Formula; Symmetry; Theory; Formation energy of a 5 nm nanoparticle from MLIP-relaxed slabs (no DFT relaxation) [eV per atom]
ZnGeTeO6; P312, No. 149; r²SCAN, with faces that a learned potential relaxed and DFT didn't; -1.322